Calculated properties

## Ca2NiGa2 (space group C2/m, monoclinic)
DFT (r2SCAN) results
states at the Fermi level: 0.59 per eV per atom